Q: What does r2SCAN give for Co5LiS8 (F-43m, #216)?
A: The stiffness matrix element C11 is 150 GPa, the stiffness matrix element C12 is 72.0 GPa and the stiffness matrix element C44 is 41.3 GPa.

Q: What does r2SCAN give for Co3ScP2 (C2/m, #12)?
A: The stiffness matrix element C11 is 387 GPa, the stiffness matrix element C12 is 127 GPa, the stiffness matrix element C13 is 144 GPa, the stiffness matrix element C22 is 349 GPa, the stiffness matrix element C23 is 141 GPa and the stiffness matrix element C33 is 307 GPa.

Task: estimate the r2SCAN result for Ga2ZnTeS3 (P1, #1).
Answer: stiffness matrix element C44 40.8 GPa, stiffness matrix element C55 40.0 GPa, stiffness matrix element C66 39.1 GPa, stiffness matrix element C14 1.9 GPa, stiffness matrix element C15 -6.4 GPa and stiffness matrix element C16 3.9 GPa

Task: estimate the r²SCAN+rVV10 result for Al4InAgSe8 (C2, #5).
Answer: stiffness matrix element C11 69.9 GPa, stiffness matrix element C12 35.7 GPa, stiffness matrix element C13 16.7 GPa, stiffness matrix element C22 56.8 GPa, stiffness matrix element C23 34.6 GPa and stiffness matrix element C33 69.7 GPa

Q: What does r²SCAN+rVV10 give for LiNH11B3 (Cc, #9)?
A: The stiffness matrix element C46 is 1.4 GPa.

Q: What does r2SCAN give for In3Pt12W (P4/mmm, #123)?
A: The stiffness matrix element C11 is 315 GPa, the stiffness matrix element C12 is 192 GPa, the stiffness matrix element C13 is 188 GPa, the stiffness matrix element C33 is 304 GPa, the stiffness matrix element C44 is 92.2 GPa and the stiffness matrix element C66 is 99.0 GPa.

Task: estimate the r2SCAN result for BiCaTeO6 (P-31c, #163).
Answer: stiffness matrix element C11 204 GPa, stiffness matrix element C12 112 GPa, stiffness matrix element C13 53.5 GPa, stiffness matrix element C33 89.3 GPa, stiffness matrix element C44 44.4 GPa and stiffness matrix element C15 6.0 GPa

Q: What does r²SCAN+rVV10 give for InSe3 (P1, #1)?
A: The stiffness matrix element C11 is 56.8 GPa, the stiffness matrix element C12 is 9.8 GPa, the stiffness matrix element C13 is 12.8 GPa, the stiffness matrix element C22 is 27.9 GPa, the stiffness matrix element C23 is 20.5 GPa and the stiffness matrix element C33 is 43.0 GPa.

Task: estimate the r2SCAN result for ScCu2F8 (C2/m, #12).
Answer: stiffness matrix element C44 31.2 GPa, stiffness matrix element C55 20.5 GPa, stiffness matrix element C66 33.2 GPa, stiffness matrix element C15 -23.0 GPa, stiffness matrix element C25 5.0 GPa and stiffness matrix element C35 -4.6 GPa

Task: estimate the r2SCAN result for CdMgS2 (C2/m, #12).
Answer: stiffness matrix element C11 142 GPa, stiffness matrix element C12 48.5 GPa, stiffness matrix element C13 51.2 GPa, stiffness matrix element C22 142 GPa, stiffness matrix element C23 50.5 GPa and stiffness matrix element C33 140 GPa

Task: estimate the r2SCAN result for Ru2Mg3 (P4132, #213).
Answer: stiffness matrix element C11 170 GPa, stiffness matrix element C12 89.3 GPa and stiffness matrix element C44 67.8 GPa

Task: estimate the r2SCAN result for Mg3ZrTi2N6 (C2/m).
Answer: stiffness matrix element C44 116 GPa, stiffness matrix element C55 121 GPa, stiffness matrix element C66 182 GPa, stiffness matrix element C15 21.6 GPa, stiffness matrix element C25 -25.6 GPa and stiffness matrix element C35 -1.5 GPa

Task: estimate the r²SCAN+rVV10 and r²SCAN result for InYGeS4 (P21, #4).
Answer: stiffness matrix element C44 12.0 GPa, stiffness matrix element C55 14.2 GPa, stiffness matrix element C66 17.2 GPa, stiffness matrix element C15 -10.4 GPa, stiffness matrix element C25 1.9 GPa and stiffness matrix element C35 1.6 GPa

Q: What does r2SCAN give for Th2SbON (I-4m2, #119)?
A: The stiffness matrix element C11 is 220 GPa, the stiffness matrix element C12 is 54.6 GPa, the stiffness matrix element C13 is 59.6 GPa, the stiffness matrix element C33 is 160 GPa, the stiffness matrix element C44 is 26.9 GPa and the stiffness matrix element C66 is 75.0 GPa.

Q: What does r2SCAN give for AlMg11La (C2/m, #12)?
A: The stiffness matrix element C11 is 85.7 GPa, the stiffness matrix element C12 is 17.6 GPa, the stiffness matrix element C13 is 21.1 GPa, the stiffness matrix element C22 is 83.6 GPa, the stiffness matrix element C23 is 29.3 GPa and the stiffness matrix element C33 is 81.3 GPa.

Task: estimate the r²SCAN+rVV10 result for BaP4Te2 (Pnma, #62).
Answer: stiffness matrix element C11 63.6 GPa, stiffness matrix element C12 16.0 GPa, stiffness matrix element C13 18.6 GPa, stiffness matrix element C22 122 GPa, stiffness matrix element C23 15.5 GPa and stiffness matrix element C33 49.4 GPa

Task: estimate the r²SCAN+rVV10 result for C18H12N6NiS4 (P-1).
Answer: stiffness matrix element C45 -2.4 GPa, stiffness matrix element C46 -2.9 GPa and stiffness matrix element C56 0.6 GPa

Q: What does r2SCAN give for Zn2Rh3Zr2 (C2/m, #12)?
A: The stiffness matrix element C44 is 43.0 GPa, the stiffness matrix element C55 is 62.3 GPa, the stiffness matrix element C66 is 50.3 GPa, the stiffness matrix element C15 is 19.4 GPa, the stiffness matrix element C25 is 12.7 GPa and the stiffness matrix element C35 is 19.8 GPa.

Task: estimate the r²SCAN+rVV10 result for C4H14Cl2N2S2Te (P-1, #2).
Answer: stiffness matrix element C11 16.4 GPa, stiffness matrix element C12 7.3 GPa, stiffness matrix element C13 7.9 GPa, stiffness matrix element C22 19.9 GPa, stiffness matrix element C23 11.8 GPa and stiffness matrix element C33 28.3 GPa

Task: estimate the r2SCAN result for SrIrF6·2H2O (P21/c, #14).
Answer: stiffness matrix element C11 41.0 GPa, stiffness matrix element C12 15.6 GPa, stiffness matrix element C13 10.9 GPa, stiffness matrix element C22 38.3 GPa, stiffness matrix element C23 26.8 GPa and stiffness matrix element C33 39.7 GPa

Task: estimate the r2SCAN result for Au2Pd3Fe (Cmmm, #65).
Answer: stiffness matrix element C11 215 GPa, stiffness matrix element C12 120 GPa, stiffness matrix element C13 163 GPa, stiffness matrix element C22 218 GPa, stiffness matrix element C23 160 GPa and stiffness matrix element C33 197 GPa

Task: estimate the r2SCAN result for Ag2SrO3 (Pmmn, #59).
Answer: stiffness matrix element C11 188 GPa, stiffness matrix element C12 57.9 GPa, stiffness matrix element C13 27.6 GPa, stiffness matrix element C22 68.7 GPa, stiffness matrix element C23 39.6 GPa and stiffness matrix element C33 60.0 GPa

Q: What does r2SCAN give for Pt2PdCo2 (C2/m, #12)?
A: The stiffness matrix element C46 is 8.0 GPa.

Task: estimate the r2SCAN result for Ca2AgSn3 (Cm).
Answer: stiffness matrix element C44 15.5 GPa, stiffness matrix element C55 18.4 GPa, stiffness matrix element C66 12.8 GPa, stiffness matrix element C15 -0.6 GPa, stiffness matrix element C25 15.7 GPa and stiffness matrix element C35 -1.3 GPa